DFT results

When HfPdZn2 in No. 216 is calculated with optB86b-vdW, the unit cell volume (16 atoms) is 253.5 Å³.
We ran EAM (force field) on TiMo6Al in No. 200 and found that its unit cell volume (Z = 1) is 131.2 Å³.